DFT-r2SCAN predicts that rhombohedral Pb4Bi2Te [R-3m] has a unit-cell volume (hexagonal axes) of 738.6 Å³ and a number of formula units Z of 3.

DFT-PBEsol predicts that NiZnTe2 [R3m] has a unit-cell volume (hexagonal axes) of 298.0 Å³ and a number of formula units Z of 3.

r2SCAN+rVV10 predicts that trigonal Al13SbP10S3 [P3] has a unit-cell volume (27 atoms) of 575.1 Å³.

PBE+D3(BJ) predicts that rhombohedral Mg2BiCl [R3m] has a unit-cell volume (hexagonal axes, Z = 3) of 314.2 Å³ and a volume per atom of 26.18 Å³.

DFT-PBEsol gives BaCu2Si [Pmmn] a unit-cell volume of 163.5 Å³ and a number of atoms in the cell of 8.

DFT-r2SCAN predicts that tetragonal Hf4RuOs3 [I4/mmm] has a unit-cell volume of 272.2 Å³ and a number of atoms in the cell of 16.

PET-MAD-S 1.6 (machine-learned potential) gives orthorhombic Li3MgLa2Pd4 [C222] a unit-cell volume of 398.7 Å³, a number of formula units Z of 2 and a volume per atom of 19.93 Å³.

DFT-PBEsol predicts that trigonal In2NP [P3m1] has a unit-cell volume of 160.6 Å³ and a number of formula units Z of 2.